Computed values

r²SCAN gives B3 aluminium antimonide a r2SCAN-BTE κ_l ∥ a at 300 K of 61.38 W m⁻¹ K⁻¹, a κ_lat,b (300 K, BTE, r2SCAN) of 61.38 W m⁻¹ K⁻¹, a r2SCAN BTE lattice thermal conductivity along c at 300 K of 61.38 W m⁻¹ K⁻¹, a phonon mean free path at 50% cumulative lattice thermal conductivity at 300 K (BTE, r2SCAN) of 344.2 nm, a r2SCAN-BTE orientationally averaged lattice thermal conductivity at 300 K in the isotopically pure limit of 64.90 W m⁻¹ K⁻¹ and a fractional four-phonon contribution to the inverse lifetime of heat-carrying phonons at 300 K from Boltzmann transport theory at the r2SCAN level of 23.7 %. When it is measured, the thermal conductivity is 60 W/(m K) (298 K, undoped) and the thermal conductivity is 0.57 W/(cm K) (300 K, lattice part).